Simulation summary

Cs2KMoCl6 (Fm-3m) by DFT-HSE06 (remark: other calculations of this phase find no net moment) → total spin moment per formula unit 3.0 μB
Mn$_5$Au$_3$Ga (Amm2) by DFT-r2SCAN → total spin moment per formula unit 0.00 μB
Rb2VRh3As4 (P42/mcm) by r2SCAN+rVV10 → net moment per formula unit 0.00 μB
NaCr$_2$H$_5$ (I4mm) by DFT-r2SCAN → total spin moment per formula unit 0.00 μB